{"formula": "Fe₁₃La₃B₂", "sg": "P6/mmm", "xc": "r²SCAN", "energy above hull [meV/atom]": 110, "cohesive energy [eV/atom]": 4.69, "states at Fermi level [per eV per atom]": 0.61, "unenhanced Sommerfeld coefficient [mJ/(mol K²)]": 26.1, "density [g/cm³]": 7.37}
{"formula": "Sr3Rh3Zn", "sg": "Cmcm", "xc": "r²SCAN", "energy above hull [meV/atom]": 0.0, "cohesive energy [eV/atom]": 3.66, "states at Fermi level [per eV per atom]": 0.44, "unenhanced Sommerfeld coefficient [mJ/(mol K²)]": 7.35, "density [g/cm³]": 6.40}
{"formula": "Hf5FeZn4", "sg": "P4/mmm", "xc": "r²SCAN", "energy above hull [meV/atom]": 15, "cohesive energy [eV/atom]": 4.46, "states at Fermi level [per eV per atom]": 0.37, "unenhanced Sommerfeld coefficient [mJ/(mol K²)]": 8.8, "density [g/cm³]": 11.6, "formation energy with spin-orbit coupling [eV/atom]": -0.229}
{"formula": "GaPdSrBa", "sg": "R3m", "xc": "r2SCAN+rVV10", "energy above hull [meV/atom]": 35, "cohesive energy [eV/atom]": 3.45, "states at Fermi level [per eV per atom]": 0.87, "unenhanced Sommerfeld coefficient [mJ/(mol K²)]": 8.24, "density [g/cm³]": 4.68}